Calculated properties

- TaPd2Cu2 (C2/m): r2SCAN Ta 5d PDOS per atom integrated over occupied states 4.0, band center ε_5d − EF of occupied Ta states -3.09 eV, Pd 4d PDOS per atom integrated over occupied states 9.2, band center ε_4d − EF of occupied Pd states -3.70 eV, Cu 3d PDOS per atom integrated over occupied states 9.7, band center ε_3d − EF of occupied Cu states -3.11 eV
- Y4Ru2Pd (R-3m): r2SCAN Y 4d PDOS per atom integrated over occupied states 2.0, band center ε_4d − EF of occupied Y states -1.74 eV, Ru 4d PDOS per atom integrated over occupied states 7.6, band center ε_4d − EF of occupied Ru states -1.46 eV, Pd 4d PDOS per atom integrated over occupied states 9.3, band center ε_4d − EF of occupied Pd states -3.36 eV